DFT results

| formula | space group | method | remark | result |
|---|---|---|---|---|
| hexagonal ZnTe | P63/mmc | PBE | doubtful | cell volume 96.27 Å³; number of formula units Z 2 |
| orthorhombic Te | Cmmm | r2SCAN+rVV10 | - | cell volume (4 atoms) 137.2 Å³ |
| Chevrel Mo6LiSe8 | - | r²SCAN | - | cell volume (hexagonal axes) 941.0 Å³; number of atoms in the cell 45 |
| tetragonal Al3Ni2Mn | P4/mmm | HSE06 | not the ground state; doubtful | unit cell volume 77.06 Å³; number of atoms in the cell 6 |
| cubic TiSnSr2O6 | Fm-3m | PBEsol | - | unit-cell volume (40 atoms) 504.5 Å³; volume per atom 12.61 Å³ |
| TiVGe | P4/nmm | SG4 | - | unit cell volume (6 atoms) 88.10 Å³ |
| orthorhombic CoB2O4 | Imm2 | r²SCAN | - | unit cell volume 233.8 Å³; number of atoms in the cell 28 |
| Li2Sc2Zr5N8 | P3m1 | r²SCAN | - | conventional cell volume (17 atoms) 192.8 Å³; volume per atom 11.34 Å³ |